First-principles data

PET-OMAD-S (machine-learned potential) predicts that LaSn2BiO6 in R-3 has a volume of the unit cell (hexagonal axes) of 483.6 Å³ and a number of formula units Z of 3.
SevenNet-l3i5+D3(BJ) (machine-learned potential) predicts that TeSe₈ in P1 (remark: doubtful: it relaxed to a cell whose proportions differ from the given one's by over 8%) has a volume of the unit cell (Z = 1) of 234.3 Å³.
r²SCAN+rVV10 predicts that La₃ZnO in Imma has a volume of the unit cell (20 atoms) of 497.4 Å³.
r²SCAN+rVV10 gives Nb3SI4Cl3 in P3m1 a volume of the unit cell of 305.0 Å³ and a number of formula units Z of 1.
DFT-r2SCAN predicts that MgScTiS₄ in Imma has a volume of the unit cell of 581.8 Å³ and a number of atoms in the cell of 28.
PET-MAD (a learned potential that was trained on r²SCAN), at its own relaxed structure and not DFT's predicts that cubic calcium zirconium trioxide has a volume of the unit cell of 69.30 Å³ and a number of atoms in the cell of 5.
DFT-PBEsol predicts that Fe₂Sb₂SeS in P1̄ has a volume of the unit cell (12 atoms) of 200.8 Å³.
GFN1-xTB (tight binding) predicts that Co2NiSi6 in C2/c has a volume of the unit cell of 502.7 Å³ and a number of atoms in the cell of 36.